Simulation summary

Compound  Symmetry  Theory  Single-layer electron affinity [eV]  Layer thickness between outermost atomic planes [angstrom]  Single-layer strain on separation from the parent crystal [%]  Interlayer distance in the bulk crystal [angstrom]  Minimum interlayer atom–atom distance [angstrom]
Hg(NO3)I  Pnma  r²SCAN+rVV10  3.99  4.02  -1.2  6.27  3.40